DFT results

- MoN<sub>2</sub>Ti (#187): PBE unit cell volume (16 atoms) 159.0 Å³
- Al<sub>2</sub>BaIrRh (#119): r²SCAN volume of the conventional unit cell (10 atoms) 210.1 Å³, volume per atom 21.01 Å³
- WS<sub>2</sub> (tungsten(IV) sulfide) (#194): LDA unit-cell volume 101.3 Å³, number of formula units Z 2
- SeTeTi (#187): PBE+D3(BJ) volume of the unit cell 139.7 Å³, number of formula units Z 2
- GeS<sub>2</sub>Sn (#6): r2SCAN+rVV10 unit cell volume 93.08 Å³, number of atoms in the cell 4
- CuO (copper monoxide) (#131): PET-MAD-S 1.6 (machine-learned potential) unit cell volume 42.71 Å³, number of atoms in the cell 4, volume per atom 10.68 Å³
- AlGe<sub>4</sub>Sr<sub>2</sub>Zn<sub>3</sub> (#115): r²SCAN cell volume V 205.6 Å³, number of atoms in the cell 10
- CdF<sub>2</sub>H<sub>2</sub>O<sub>2</sub>Sr (#6): r2SCAN+D3(BJ)-ATM volume of the conventional unit cell 102.8 Å³, number of formula units Z 1
- delafossite CuRhO2 (R-3m): PET-OMAD-S (machine-learned potential) unit cell volume (hexagonal axes) 138.1 Å³, number of formula units Z 3
- Sc4AsTe4 (C2/m): PBEsol volume of the unit cell 453.8 Å³, number of atoms in the cell 18, volume per atom 25.21 Å³
- PbAlO(BO3) (Pnma): revTPSS volume of the conventional unit cell (28 atoms) 324.5 Å³
- TaSi2 (Pnma): PBEsol unit cell volume (12 atoms) 180.9 Å³
- PbNi2Cl6 (P-31m): r²SCAN unit-cell volume 210.6 Å³, number of atoms in the cell 9
- CsTe<sub>2</sub>Ti (#15): PET-OMat-S+D3(BJ) (machine-learned potential) unit-cell volume 634.0 Å³, number of formula units Z 4
- NiPd (#221): PBEsol cell volume V (2 atoms) 25.26 Å³
- Cd<sub>2</sub>Mn<sub>6</sub>V<sub>3</sub>Zn (#65): r²SCAN (remark: doubtful) unit cell volume 369.9 Å³, number of atoms in the cell 24
- CoNbTaTi (#216): TM unit-cell volume (16 atoms) 243.2 Å³
- Co<sub>12</sub>NbTi<sub>3</sub> (#65): PBEsol unit cell volume (Z = 2) 354.2 Å³, volume per atom 11.07 Å³
- CuAu-ordered AlAs<sub>2</sub>In (#115): r2SCAN+rVV10 unit cell volume 100.9 Å³, number of formula units Z 1, volume per atom 25.22 Å³
- Bi<sub>2</sub>Sb<sub>2</sub>Se<sub>3</sub>Te<sub>3</sub> (#8): PET-MAD-S 1.6+D3(BJ) (machine-learned potential) conventional cell volume 615.5 Å³, number of formula units Z 2
- NbAs (niobium monoarsenide) (#194): PET-MAD-S 1.6 (machine-learned potential) unit-cell volume (4 atoms) 70.88 Å³
- CuMgPtTi (#216): r2SCAN+SOC volume of the conventional unit cell 239.6 Å³, number of atoms in the cell 16
- Mg<sub>32</sub>S<sub>6</sub>Se<sub>25</sub>Te (#160): r²SCAN unit-cell volume (hexagonal axes) 3863 Å³, number of atoms in the cell 192, volume per atom 20.12 Å³
- RaCu9Al4 (I4/mcm): r²SCAN volume of the conventional unit cell (Z = 4) 843.9 Å³
- F<sub>6</sub>K<sub>2</sub>PdRb (#14): r²SCAN unit cell volume (Z = 2) 362.0 Å³
- PPtSc (#11): r²SCAN unit cell volume 283.3 Å³, number of formula units Z 6
- CNNb<sub>4</sub> (#119): PET-OMAD-S (machine-learned potential) unit-cell volume 164.8 Å³, number of formula units Z 2
- delafossite YCuO2 (R-3m): r²SCAN volume of the unit cell (hexagonal axes) 183.7 Å³, number of formula units Z 3, volume per atom 15.31 Å³
- Na3Bi (Fm-3m): PBE volume of the unit cell (16 atoms) 469.0 Å³
- ZrTiSe6 (Pm): optB88-vdW unit cell volume (8 atoms) 191.9 Å³, volume per atom 23.98 Å³
- InMgPdRu (#216): r²SCAN unit cell volume 255.5 Å³, number of atoms in the cell 16, volume per atom 15.97 Å³
- Zr2Ga2Al (P4/mbm): r²SCAN cell volume (10 atoms) 182.9 Å³